Cr2 O5 (space group P1̄) by r2SCAN+U+rVV10 -> conduction-band effective mass at 11° from [101] 4.2 m_e, effective mass of conduction electrons along a direction inclined 25° to the reciprocal lattice vector a* 5.8 m_e, conduction-band effective mass 5° off the ac-plane normal 13 m_e
Ag3 Cs1 Se2 (space group C2/m) by r2SCAN+rVV10 -> electron effective mass along b 0.20 m_e, conduction-band effective mass at 27° from [101] 0.21 m_e, conduction-band effective mass at 7° from [101̄] 0.22 m_e
F5 Ta1 (space group Pnma) by r2SCAN+rVV10 -> electron effective mass along [100] 2.3 m_e, electron mass parallel to the c-axis 6.4 m_e
Ba2 Mn4 O11 Tb2 (space group Ibam) by r2SCAN+U -> electron mass parallel to the c-axis 0.59 m_e, electron effective mass along b 4.4 m_e, electron effective mass along [100] 16 m_e
Cs1 Dy1 O8 Se2 (space group P3̄) by DFT-r2SCAN -> effective mass of electrons in the (001) plane 0.59 m_e, electron mass parallel to the c-axis 0.71 m_e
Ca1 K1 S4 Ta1 (space group P2₁/m) by r2SCAN+rVV10 -> electron effective mass along b 0.69 m_e, me* at 18° from c 1.6 m_e, effective mass of conduction electrons along a direction inclined 18° to the reciprocal lattice vector a* 4.3 m_e
C₁₀H₁₁ClO₄S (space group P2₁) by r2SCAN+rVV10 -> electron effective mass along [100] 2.1 m_e, electron effective mass along b 3.5 m_e
Mg3SnSe4 (space group I-42m) by r2SCAN+rVV10 -> effective mass of electrons in the (001) plane 0.46 m_e, electron mass parallel to the c-axis 1.2 m_e
Br6 Ca1 Cd1 Cs2 (space group P3̄m1) by r2SCAN+rVV10 -> effective mass of electrons in the (001) plane 0.41 m_e, electron mass parallel to the c-axis 0.87 m_e
OsI2F2 (space group Cmmm) by r2SCAN+rVV10 -> electron effective mass along b 1.4 m_e, electron effective mass along [100] 4.5 m_e, electron mass parallel to the c-axis 21 m_e
Ca4CdO5 (space group C2/m) by DFT-r2SCAN -> me* at 15° from c 0.50 m_e, electron effective mass perpendicular to that direction 0.45 m_e
Fe1 O7 P2 Rb1 (space group P2₁/c) by r2SCAN+U -> conduction-band effective mass at 3° from [101] 28 m_e
F6 Hg3 O2 Ti1 (space group R3̄m) by r2SCAN+rVV10 -> effective mass of electrons in the (001) plane 0.30 m_e, electron mass parallel to the c-axis 0.80 m_e
H3 Pt1 Sr1 (space group C2/c) by DFT-r2SCAN -> electron effective mass along b 0.33 m_e, electron effective mass in a direction tilted 7 degrees from the perpendicular to the ab plane 0.40 m_e, electron effective mass along a direction 7° from [100] 0.74 m_e
2H-CuAlO₂ by DFT-r2SCAN -> effective mass of electrons in the (001) plane 1.4 m_e, electron mass parallel to the c-axis 0.40 m_e
ZnAlSbTe (space group R3m) by r2SCAN+rVV10 -> effective mass of electrons in the (001) plane 0.15 m_e, electron mass parallel to the c-axis 0.19 m_e
NH4(HF)7F (space group P21/c) by r2SCAN+rVV10 -> effective mass of conduction electrons along a direction inclined 7° to the reciprocal lattice vector a* 0.59 m_e, electron effective mass along b 0.60 m_e, me* at 7° from c 0.61 m_e
Ag1 Br3 Ga1 I1 (space group P1) by r2SCAN+rVV10 -> conduction-band effective mass at 10° from [110] 0.38 m_e, conduction-band effective mass at 14° from [101] 0.45 m_e, conduction-band effective mass at 18° from [11̄1̄] 0.47 m_e
F1 H1 Na1 O4 P1 Sn1 (space group Pnma) by r2SCAN+rVV10 -> electron effective mass along b 0.73 m_e, electron effective mass along [100] 0.92 m_e, electron mass parallel to the c-axis 4.2 m_e
Cl6 K1 Na2 Tl1 (space group R3) by r2SCAN+rVV10 -> effective mass of electrons in the (001) plane 1.6 m_e, electron mass parallel to the c-axis 1.8 m_e
Ge1 O3 Sn1 (space group C2/c) by DFT-r2SCAN -> effective mass of conduction electrons along a direction inclined 6° to the reciprocal lattice vector a* 0.33 m_e, me* at 6° from c 0.38 m_e, electron effective mass along b 0.57 m_e
PmLuSe3 (space group Cmcm) by r2SCAN+rVV10 -> electron effective mass along [100] 0.37 m_e, electron mass parallel to the c-axis 0.64 m_e, electron effective mass along b 0.85 m_e
KIO3 (space group R3c) by DFT-r2SCAN -> effective mass of electrons in the (001) plane 0.66 m_e, electron mass parallel to the c-axis 0.63 m_e
wolframite-type ScNbO4 (space group P2/c) by DFT-r2SCAN -> electron effective mass in a direction tilted 3 degrees from the perpendicular to the ab plane 1.8 m_e, electron effective mass along b 2.4 m_e, electron effective mass along a direction 3° from [100] 2.9 m_e